Calculated properties

1. MgCd$_2$ZnSTe$_3$ (space group Amm2): PET-OMat-S (machine-learned potential) min. optical phonon freq. at Γ (imag. as negative) 26.40 cm-1
2. α-zinc pyrovanadate, +3% biaxial strain in (001), no Poisson relaxation: PBEsol min. optical phonon freq. at Γ (imag. as negative) 80.54 cm-1, one-third of the trace of the high-frequency dielectric tensor 4.290, polarization-averaged long-wavelength refractive index 2.071
3. PtNi$_2$CuGa$_4$ (space group P4mm): HSE06 min. optical phonon freq. at Γ (imag. as negative) 49.25 cm-1
4. AuSn$_2$Sb (space group R$\bar{3}$m), under biaxial strain of +2% in the (0001) plane: HSE06 min. optical phonon freq. at Γ (imag. as negative) 58.43 cm-1